DFT results

With r²SCAN, we obtain for fluorine substituting for oxygen in melt-quenched amorphous La2O3 (site-averaged, electron reservoir at the VBM and atomic reservoirs of F2 and O2 molecules) (remark: the same calculation in HSE06 failed its lab check; a learned potential made the glass) a ΔEf (charge state +1) of -3.15 eV, a ΔEf (charge state 0) of 0.08 eV and a ΔEf (charge state -1) of 3.52 eV.